Computed values

| compound | symmetry | functional | remark | result |
|---|---|---|---|---|
| HfRuN2 | Pmma | r2SCAN+SOC | - | volume of the conventional unit cell 85.91 Å³; number of formula units Z 2 |
| orthorhombic Sr$_{3}$NaSiS$_{3}$ | Pban, orthorhombic | DFT-r2SCAN | - | volume of the conventional unit cell (64 atoms) 1709 Å³; volume per atom 26.71 Å³ |
| triclinic Cd$_{12}$RhAs$_{23}$ | P1, triclinic | r2SCAN+rVV10 | - | volume of the conventional unit cell (Z = 1) 882.4 Å³ |
| tetragonal GaInCu$_{2}$S$_{4}$ | I$\bar{4}$, tetragonal | MS0 | - | volume of the conventional unit cell 319.3 Å³; number of atoms in the cell 16 |
| Zr2Pt9Ag | P4/mmm | DFT-r2SCAN | - | volume of the conventional unit cell (12 atoms) 192.8 Å³ |
| rhombohedral BiAlO3 | R3c | MACE-MPA-0 (machine-learned potential) | - | volume of the conventional unit cell (hexagonal axes, 30 atoms) 348.5 Å³ |
| monoclinic TiZrSiGe | Pm, monoclinic | PET-OMat-S (machine-learned potential) | - | volume of the conventional unit cell 136.4 Å³; number of formula units Z 2 |
| monoclinic VIrO$_{4}$ | P2$_{1}$, monoclinic | r2SCAN+rVV10 | - | volume of the conventional unit cell 119.3 Å³; number of formula units Z 2; volume per atom 9.940 Å³ |
| Sr2PtP | P21/m | r2SCAN+rVV10 | - | volume of the conventional unit cell (8 atoms) 208.0 Å³ |
| tetragonal CaRbN | P4/nmm, tetragonal | r2SCAN+rVV10 | - | volume of the conventional unit cell (6 atoms) 129.6 Å³; volume per atom 21.60 Å³ |
| CoNiGe2Si2 | R-3m | PET-OMat-S (machine-learned potential) | - | volume of the conventional unit cell (hexagonal axes) 254.1 Å³; number of formula units Z 3 |
| hexagonal VZrAs$_{2}$ | P6$_{3}$mc, hexagonal | DFT-r2SCAN | not the ground state | volume of the conventional unit cell (Z = 2) 151.7 Å³ |
| tetragonal AlPt$_{5}$Ge | P4/mmm, tetragonal | DFT-HSE06 | - | volume of the conventional unit cell (Z = 1) 108.0 Å³; volume per atom 15.44 Å³ |
| hexagonal InGeP | P6$_{3}$mc, hexagonal | optPBE-vdW | - | volume of the conventional unit cell (6 atoms) 142.9 Å³ |
| tetragonal AuAg | P4/nmm, tetragonal | DFT-r2SCAN | - | volume of the conventional unit cell (Z = 2) 69.52 Å³ |
| trigonal W$_{4}$Nb$_{5}$ | P$\bar{3}$m1, trigonal | DFT-PBEsol | - | volume of the conventional unit cell (9 atoms) 148.8 Å³ |
| cubic AlNiPdTi | F$\bar{4}$3m, cubic | DFT-r2SCAN | - | volume of the conventional unit cell 221.3 Å³; number of formula units Z 4; volume per atom 13.83 Å³ |
| Li4Al4Si3Ge | P-43m | DFT-PBEsol | - | volume of the conventional unit cell 206.7 Å³; number of atoms in the cell 12 |
| tetragonal FeNiRbAs$_{2}$ | I$\bar{4}$m2, tetragonal | PET-OMat-S (machine-learned potential) | - | volume of the conventional unit cell 210.7 Å³; number of atoms in the cell 10 |
| La2NbN3 | C2/c | DFT-r2SCAN | - | volume of the conventional unit cell (48 atoms) 796.8 Å³ |
| trigonal Bi$_{2}$Pb$_{2}$Se$_{5}$ | P$\bar{3}$m1, trigonal | rev-vdW-DF2 | - | volume of the conventional unit cell 262.3 Å³; number of atoms in the cell 9; volume per atom 29.15 Å³ |
| orthorhombic ZnCu$_{2}$Sr$_{2}$ | Immm, orthorhombic | DFT-r2SCAN | - | volume of the conventional unit cell 247.6 Å³; number of formula units Z 2 |
| tetragonal AlAgTe$_{2}$ | I$\bar{4}$2d, tetragonal | DFT-r2SCAN | - | volume of the conventional unit cell 491.5 Å³; number of formula units Z 4 |
| tetragonal SnAg$_{2}$MgTe$_{4}$ | I$\bar{4}$, tetragonal | PET-MAD-S 1.6 (machine-learned potential) | - | volume of the conventional unit cell (16 atoms) 537.9 Å³ |
| Ag2LiRb3Sb2 | No. 6 | DFT-PBEsol | - | volume of the conventional unit cell 269.0 Å³; number of formula units Z 1; volume per atom 33.63 Å³ |
| Y3PBi2 | P-3m1 | DFT-PBEsol | - | volume of the conventional unit cell (Z = 1) 163.2 Å³ |
| tetragonal SrS·2H$_{2}$O | P4mm, tetragonal | DFT-r2SCAN | - | volume of the conventional unit cell 90.96 Å³; number of formula units Z 1 |
| tetragonal Hf$_{2}$LaBaO$_{5}$ | P4/mmm, tetragonal | DFT-r2SCAN | - | volume of the conventional unit cell (Z = 1) 135.6 Å³ |
| hcp Ni | P6$_{3}$/mmc, hexagonal | DFT-PBEsol | - | volume of the conventional unit cell 20.88 Å³; number of atoms in the cell 2 |
| Na4TaSb3O12 | P-1 | DFT-r2SCAN | - | volume of the conventional unit cell 227.8 Å³; number of formula units Z 1 |
| TiPdSn | P63/mmc | DFT-r2SCAN | - | volume of the conventional unit cell (Z = 2) 106.3 Å³ |
| rhombohedral PtMnMgCuSe$_{4}$ | R3m, rhombohedral | r2SCAN+rVV10 | - | volume of the conventional unit cell (hexagonal axes) 945.1 Å³; number of formula units Z 6 |